First-principles data

trigonal KBiCdCl6 (potassium bismuth cadmium chloride) (P-31c, #163) by r²SCAN + spin-orbit coupling => valence-band spin splitting Δv 0.00 meV, coefficient α of the SOC-induced valence-band spin splitting 0.00 eV Å, spin-orbit-induced spin splitting in the conduction band 0.00 meV, spin-splitting parameter α of the conduction band 0.00 eV Å
tetragonal Br2F4Rb2Sn (I4/mmm, #139) by r²SCAN + spin-orbit coupling => valence-band spin splitting Δv 0.00 meV, coefficient α of the SOC-induced valence-band spin splitting 0.00 eV Å, spin-orbit-induced spin splitting in the conduction band 0.00 meV, spin-splitting parameter α of the conduction band 0.00 eV Å
trigonal KLuCr2O8 (potassium lutetium chromium oxide) (P-3m1, #164) by r²SCAN + spin-orbit coupling => valence-band spin splitting Δv 0.00 meV, coefficient α of the SOC-induced valence-band spin splitting 0.00 eV Å, spin-orbit-induced spin splitting in the conduction band 0.00 meV, spin-splitting parameter α of the conduction band 0.00 eV Å
triclinic C4Cl4S3 (P-1, #2) by r²SCAN + spin-orbit coupling => valence-band spin splitting Δv 0.00 meV, coefficient α of the SOC-induced valence-band spin splitting 0.00 eV Å, spin-orbit-induced spin splitting in the conduction band 0.00 meV, spin-splitting parameter α of the conduction band 0.00 eV Å
C26H28O4 (P-1) by r²SCAN + spin-orbit coupling => valence-band spin splitting Δv 0.00 meV, coefficient α of the SOC-induced valence-band spin splitting 0.00 eV Å, spin-orbit-induced spin splitting in the conduction band 0.00 meV, spin-splitting parameter α of the conduction band 0.00 eV Å